Simulation summary

When the Pt(100) (Fm3̄m)/HfMo₂(100) (Fd3̄m) interface, coincidence cell 2 is calculated with r²SCAN+rVV10, the work of separation is 6.25 J/m², the shortest distance across is 2.61 Å and the contact potential is 2.17 eV.
We ran HSE06 + SOC on free holes in AgGeP₃Si in Cm, No. 8 and found that its Seebeck coefficient at 600 K (doping 1e+18 per cm³) is -25 μV/K, its Seebeck coefficient at 600 K (doping 1e+19 per cm³) is 294 μV/K, its Seebeck coefficient at 600 K (doping 1e+20 per cm³) is 184 μV/K and its Seebeck coefficient at 600 K (doping 1e+21 per cm³) is 47 μV/K.
We ran r2SCAN on ordered Sc₃SiSe₁.₅S₀.₅ in C2/m, No. 12 and found that its states at the Fermi level is 0.33 per eV per atom.
When ordered Sc₃GeTe₁.₅Se₀.₅ in C2/m, No. 12 is calculated with r2SCAN, the volume is 23.2 Å³ per atom.
We ran PBEsol on a (001) slab of ClO₄PU in Cmcm, No. 63 (7.0 Å thick film) and found that its surface electron affinity is 4.49 eV.
When O₂S₃Sc₂Sr₂ in C2/m, No. 12 is calculated with r2SCAN, the volume is 19.8 Å³ per atom.
We ran r²SCAN+rVV10 on AgCdAlTe3 in Cm (at 300 K) and found that its lattice thermal conductivity is 1.7 W/(m K), its isotopically pure lattice thermal conductivity is 1.8 W/(m K), its lattice thermal conductivity in 100 nm grains is 1.1 W/(m K), its lattice thermal diffusivity is 1.4 mm²/s, its isochoric heat capacity is 1.25 MJ/(m³ K) and its heat capacity weighted anharmonic linewidth percent of frequency is 3.3.
We ran MACE-MPA-0 (machine-learned potential) on CsGaSe₂ in C2/c, No. 15 and found that its bulk modulus is 13 GPa.